First-principles data

When Ag2GeSSe2 in Cmc21 is calculated with GGA-PBEsol, the volume of the conventional unit cell (24 atoms) is 567.7 Å³ and the volume per atom is 23.66 Å³.
We ran r²SCAN on SrBeSi in P63/mmc, No. 194 and found that its volume of the conventional unit cell is 129.7 Å³ and its number of atoms in the cell is 6.
We ran HSEsol on Nb2TaIr in P42/mmc, No. 131 and found that its volume of the conventional unit cell (8 atoms) is 132.5 Å³ and its volume per atom is 16.56 Å³.
When PdO2 in P42/mnm is calculated with MACE-MPA-0 (machine-learned potential), the volume of the conventional unit cell (6 atoms) is 68.19 Å³.
We ran r²SCAN on RbCuSe4 in P212121, No. 19 and found that its volume of the conventional unit cell (Z = 4) is 670.1 Å³.
When SrZnInGe2 in Imm2 is calculated with HISS, the volume of the conventional unit cell is 229.5 Å³ and the number of atoms in the cell is 10.
When HfZrSi2O8 in C222, No. 21 is calculated with GGA-PBEsol, the volume of the conventional unit cell (24 atoms) is 271.8 Å³ and the volume per atom is 11.32 Å³.
When WTeS in Cm, No. 8 is calculated with rev-vdW-DF2, the volume of the conventional unit cell (Z = 6) is 398.1 Å³.
When V4CdO10 in C2/m, No. 12 is calculated with PBE+U, the volume of the conventional unit cell is 780.0 Å³ and the number of formula units Z is 4.
We ran PET-OMAD-S (machine-learned potential) on GaAl3SbAs3 in P3m1 and found that its volume of the conventional unit cell (8 atoms) is 194.7 Å³.
When LiSc2O3 in Cmcm, No. 63 is calculated with r2SCANh, the volume of the conventional unit cell (24 atoms) is 243.8 Å³.
When HfTi2S3Se3 in Cm, No. 8 is calculated with BEEF-vdW, the volume of the conventional unit cell (18 atoms) is 427.3 Å³ and the volume per atom is 23.74 Å³.
When Pd3Te8 in R-3 is calculated with PET-OMAD-S (machine-learned potential), the volume of the conventional unit cell (hexagonal axes, 33 atoms) is 813.7 Å³.
We ran rVV10 on CdSn3O4 in Amm2, No. 38 and found that its volume of the conventional unit cell (16 atoms) is 293.1 Å³.
When PbZrO4 in Cmmm, No. 65 is calculated with r2SCAN+rVV10, the volume of the conventional unit cell is 160.3 Å³ and the number of formula units Z is 2.
We ran r2SCAN+U on CuZn(SeO3)2 in P21/c, No. 14 and found that its volume of the conventional unit cell is 233.0 Å³, its number of formula units Z is 2 and its volume per atom is 11.65 Å³.